Computed values

formula; space group; case; functional; result
ZrTaPt6; P63/mmc; -; G0W0@r²SCAN; "τ_e at 2 eV (G₀W₀) 8.0 fs; electron λ_inel (2 eV, G₀W₀) 2.0 nm; electron λ_inel (5 eV, G₀W₀) 0.9 nm; G0W0 hole lifetime at 2 eV 12.9 fs; G0W0 hole inelastic mean free path at 2 eV 3.9 nm"
Y2ZnTe; Cmcm, no. 63; -; G0W0@r²SCAN; "τ_e at 2 eV (G₀W₀) 3.8 fs; electron λ_inel (2 eV, G₀W₀) 1.3 nm; electron λ_inel (5 eV, G₀W₀) 0.4 nm; G0W0 hole lifetime at 2 eV 1.9 fs; G0W0 hole inelastic mean free path at 2 eV 0.8 nm"
Pt3Au; Pm-3m; -; G0W0@r²SCAN; "τ_e at 2 eV (G₀W₀) 5.8 fs; electron λ_inel (2 eV, G₀W₀) 5.8 nm; electron λ_inel (5 eV, G₀W₀) 3.06 nm; G0W0 hole lifetime at 2 eV 2.3 fs; G0W0 hole inelastic mean free path at 2 eV 1.1 nm"
Na6GaGe2; C2/m, no. 12; start: r²SCAN; G0W0@r²SCAN; "τ_e at 2 eV (G₀W₀) 3.8 fs; electron λ_inel (2 eV, G₀W₀) 1.8 nm; G0W0 hole lifetime at 2 eV 2.4 fs; G0W0 hole inelastic mean free path at 2 eV 0.9 nm; electron λ_inel (5 eV, G₀W₀) 0.5 nm"
Nb3P2; Pnma, no. 62; -; G0W0@r²SCAN; "τ_e at 2 eV (G₀W₀) 6.6 fs; electron λ_inel (2 eV, G₀W₀) 1.7 nm; electron λ_inel (5 eV, G₀W₀) 0.5 nm; G0W0 hole lifetime at 2 eV 7.5 fs; G0W0 hole inelastic mean free path at 2 eV 1.2 nm"
Heusler Cu2HfAl; Fm-3m, no. 225; start: r²SCAN; G0W0@r²SCAN; "τ_e at 2 eV (G₀W₀) 10.7 fs; electron λ_inel (2 eV, G₀W₀) 3.8 nm; G0W0 hole lifetime at 2 eV 12.8 fs; G0W0 hole inelastic mean free path at 2 eV 7.4 nm; electron λ_inel (5 eV, G₀W₀) 1.3 nm"
epsilon-Ti2N; -; -; G0W0@r²SCAN; "τ_e at 2 eV (G₀W₀) 5.5 fs; electron λ_inel (2 eV, G₀W₀) 1.3 nm; electron λ_inel (5 eV, G₀W₀) 0.2 nm; G0W0 hole lifetime at 2 eV 3.6 fs; G0W0 hole inelastic mean free path at 2 eV 1.03 nm"
Ta3BC2; Cmcm, no. 63; start: r²SCAN; G0W0@r²SCAN; "τ_e at 2 eV (G₀W₀) 13.2 fs; electron λ_inel (2 eV, G₀W₀) 7.2 nm; G0W0 hole lifetime at 2 eV 11.6 fs; G0W0 hole inelastic mean free path at 2 eV 5.1 nm; electron λ_inel (5 eV, G₀W₀) 1.1 nm"